Computed values

We ran HSE06+D3(BJ) on In2Te5 (diindium pentatelluride) (C2/m, #12) (ε = +2.25% along [010], all other strain components zero) and found that its lowest optical phonon at the zone centre (negative if imaginary) is -26.78 cm⁻¹.
We ran DFT-r2SCAN on LaZnSi (P63/mmc, #194) and found that its lowest optical phonon at the zone centre (negative if imaginary) is 102.6 cm⁻¹.
We ran DFT-r2SCAN on NaPS2 (C2/c, #15) (constrained to the NaAsS2 lattice) and found that its lowest optical phonon at the zone centre (negative if imaginary) is -152.8 cm⁻¹.
When TaRh3 (P63/mmc) is calculated with SOGGA, the lowest optical phonon at the zone centre (negative if imaginary) is 111.2 cm⁻¹.
We ran rVV10 on TiSb2O6F2 (P-3, #147) and found that its lowest optical phonon at the zone centre (negative if imaginary) is 71.78 cm⁻¹.
When KLiSnS2 (C2/m) (at 1 GPa) is calculated with DFT-PBEsol, the lowest optical phonon at the zone centre (negative if imaginary) is 32.23 cm⁻¹.
When Co2Si (dicobalt silicide) (Fm-3m, #225) ((001) in-plane biaxial strain of +2%) is calculated with PET-OMat-S (machine-learned potential), the lowest optical phonon at the zone centre (negative if imaginary) is 217.7 cm⁻¹.
When cubic perovskite SrFeO3 (Pm-3m) is calculated with PET-OMat-S (machine-learned potential), the lowest optical phonon at the zone centre (negative if imaginary) is 147.9 cm⁻¹.
We ran DFT-PBEsol on Sc2Ni2Pb (Immm, #71) and found that its lowest optical phonon at the zone centre (negative if imaginary) is 69.79 cm⁻¹.
When CSi7 (I-42m, #121) is calculated with DFT-r2SCAN, the lowest optical phonon at the zone centre (negative if imaginary) is 184.1 cm⁻¹.
We ran DFT-PBEsol on Li5NBr2 (Immm, #71) and found that its lowest optical phonon at the zone centre (negative if imaginary) is 80.56 cm⁻¹, its mean electronic relative permittivity is 3.838 and its long-wavelength refractive index (mean over directions) is 1.959.
We ran DFT-HSE06 on TaAu5 (Cmmm, #65) and found that its lowest optical phonon at the zone centre (negative if imaginary) is 50.73 cm⁻¹.